Computed values

Task: estimate the r2SCAN shifted to the HSE06 gap result for Sr2PtO4 in Cmce.
Answer: computed onset above band gap 0.51 eV, onset of direct absorption at 10 per μm 2.36 eV, direct absorption at 589 nm 1.9 per μm and efficiency of an ideal solar cell 0.5 μm thick by direct absorption 14.9 %